First-principles data

HSE06 predicts that GaTi4Se4S4 [F-43m] has a calculated band gap of 0.93 eV.
HSE06 gives CaCuAs2O7 [P21/c] a calculated band gap of 4.43 eV.
HSE06 gives orthorhombic Cd$_{2}$SiAs$_{4}$ [Pnma, #62] a calculated band gap of 0.77 eV.
HSE06 gives tetragonal MnPd$_{3}$Al$_{4}$ [P4/mmm, #123] a calculated band gap of 0.00 eV.
r2SCAN+SOC predicts that monoclinic WTiSi$_{2}$ [P2$_{1}$/m, #11] has a calculated band gap of 0.00 eV.
In experiments on unstrained LaAlO3 (perovskite, R-3c), the band gap is 5.6 eV. HSE06 predicts that LaAlO3 [Pm-3m] (on the lattice of LaFeO3) has a calculated band gap of 4.70 eV.
As measured, Nb2O5 (phase not stated) has a band gap of 3.4 eV (n-type). HSE06 gives N-Nb$_{2}$O$_{5}$ [C2/m, #12] (+2% equibiaxial strain in (001), other strain components zero) a calculated band gap of 3.11 eV.
HSE06 gives monoclinic Mg$_{3}$(TeO$_{3}$)$_{2}$Br$_{2}$ [C2/m, #12] a calculated band gap of 4.47 eV.